Simulation summary

With r2SCAN+rVV10, we obtain for Nd5AsTe4 (space group I4/mmm) a K0 of 65 GPa.

With DFT-PBEsol, we obtain for Zn2Au2LaMg (space group P-3m1) a K0 of 87 GPa.

Calculations on C8H12S4 (space group P-1) with r2SCAN+D3(BJ) yield a K0 of 10 GPa.

With r2SCAN+rVV10, we obtain for Au4RbSb12 (space group Im-3) a K0 of 67 GPa.

With DFT (r2SCAN), we obtain for Cu3O5B (space group P2_1/c) a K0 of 68 GPa.

Calculations on Cu2NiSnS4 (space group C2) with DFT (r2SCAN) yield a K0 of 76 GPa.

With r2SCAN+rVV10, we obtain for WSn2O5 (space group P2_1/c) a K0 of 33 GPa.

Calculations on Al2Ir6B (space group Fm-3m) with DFT (r2SCAN) yield a K0 of 292 GPa.

Calculations on Mg5NdSb4 (space group P-3m1) with r2SCAN+rVV10 yield a K0 of 50 GPa.

With DFT (r2SCAN), we obtain for Pd5MnLi4 (space group P4/mmm) (remark: not the ground state) a K0 of 90 GPa.

With DFT (r2SCAN), we obtain for GaCu2SeS2 (space group Cc) a K0 of 81 GPa.

Calculations on SrAs2O6 (space group P-31m) with DFT (r2SCAN) yield a K0 of 126 GPa.

Calculations on VRh7 (space group P-6m2) with SevenNet-l3i5 (machine-learned potential) yield a K0 of 255 GPa.

Calculations on Ir6FeMn (space group P4/mmm) with DFT (r2SCAN) yield a K0 of 295 GPa.

Calculations on AlHf4C3 (space group P6_3/mmc) with DFT (r2SCAN) yield a K0 of 178 GPa.

Calculations on V3NbSe2S6 (space group Pmm2) with r2SCAN+rVV10 yield a K0 of 46 GPa.